Q: What does CHGNet 0.3.0 (machine-learned potential) give for InN in Pa-3?
A: The unit-cell volume (16 atoms) is 241.8 Å³.

Q: What does GGA-PBEsol give for InB<sub>2</sub>As<sub>3</sub> in I-4m2?
A: The volume of the unit cell is 211.5 Å³ and the number of atoms in the cell is 12.

Q: What does vdW-DF2 give for MgLaPt<sub>2</sub>Zn<sub>2</sub> in P-3m1?
A: The unit-cell volume is 127.6 Å³ and the number of formula units Z is 1.

Q: What does r2SCAN+rVV10 give for LiPtGa<sub>2</sub> in Fm-3m?
A: The volume of the conventional unit cell is 225.5 Å³ and the number of formula units Z is 4.

Task: estimate the MACE-MPA-0 (machine-learned potential) result for BaSr<sub>3</sub>Ag<sub>4</sub>As<sub>2</sub>Sb<sub>2</sub> in Cm.
Answer: unit cell volume 667.1 Å³, number of formula units Z 2 and volume per atom 27.80 Å³

Q: What does PET-OMat-S (machine-learned potential) give for Mg4CdZnO6 in P-3m1?
A: The volume of the unit cell (Z = 1) is 124.7 Å³.

Q: What does SevenNet-l3i5 (machine-learned potential) give for InGa2Bi3 in P3m1?
A: The cell volume V (6 atoms) is 213.8 Å³.

Q: What does HSE give for Mg<sub>7</sub>Pb in P-6m2?
A: The unit cell volume is 186.4 Å³ and the number of formula units Z is 1.

Q: What does rVV10 give for CdSbBr in P2<sub>1</sub>/m?
A: The cell volume V is 190.0 Å³, the number of formula units Z is 2 and the volume per atom is 31.67 Å³.

Task: estimate the MACE-MPA-0 (machine-learned potential) result for LaFeIrSn2 in I-4m2 (remark: not the ground state).
Answer: unit-cell volume (Z = 2) 219.0 Å³

Task: estimate the LDA result for SrCaHf2O6 in Imm2.
Answer: volume of the conventional unit cell 254.2 Å³ and number of atoms in the cell 20

Q: What does r²SCAN give for YPdAu2 in Pmmn?
A: The volume of the unit cell is 150.5 Å³, the number of atoms in the cell is 8 and the volume per atom is 18.81 Å³.

Q: What does SG4 give for AgSbSe in C2/m?
A: The unit cell volume is 284.0 Å³ and the number of atoms in the cell is 12.

Q: What does PET-OMat-S (machine-learned potential) give for Au<sub>2</sub>NiSn in P4/nmm?
A: The volume of the unit cell (8 atoms) is 137.7 Å³.

Q: What does HISS give for In<sub>3</sub>BN<sub>4</sub> in P-43m?
A: The unit-cell volume (8 atoms) is 97.08 Å³.

Task: estimate the PBE0 result for K<sub>2</sub>FeGe<sub>3</sub>Se<sub>8</sub> in P2<sub>1</sub>.
Answer: conventional cell volume 1732 Å³, number of atoms in the cell 56 and volume per atom 30.93 Å³

Q: What does GGA-PBEsol give for Ti8C3N2 in C2/m?
A: The unit cell volume (Z = 2) is 306.0 Å³ and the volume per atom is 11.77 Å³.

Task: estimate the vdW-DF-C09 result for MgZn<sub>2</sub>O<sub>3</sub> in P3m1.
Answer: conventional cell volume 71.59 Å³, number of atoms in the cell 6 and volume per atom 11.93 Å³

Q: What does r²SCAN give for NaLiSrSiO<sub>4</sub> in I-4?
A: The unit cell volume is 190.7 Å³ and the number of formula units Z is 2.

Task: estimate the PET-MAD-S 1.6 (machine-learned potential) result for CdTlPSe in R3m.
Answer: volume of the conventional unit cell (hexagonal axes, Z = 3) 339.8 Å³ and volume per atom 28.32 Å³

Q: What does r²SCAN give for Mn<sub>5</sub>Co<sub>2</sub> in C2/m?
A: The cell volume is 177.9 Å³ and the number of atoms in the cell is 14.

Task: estimate the r2SCAN+SOC result for BeZnCd<sub>4</sub>Te<sub>6</sub> in Cm.
Answer: cell volume (Z = 2) 758.5 Å³

Q: What does r²SCAN give for Ag<sub>4</sub>Cu<sub>5</sub>O<sub>10</sub> in C2/m?
A: The unit cell volume is 455.6 Å³ and the number of atoms in the cell is 38.

Q: What does r²SCAN give for Mg2ZnN2 in I4/mmm?
A: The cell volume V (10 atoms) is 118.4 Å³ and the volume per atom is 11.84 Å³.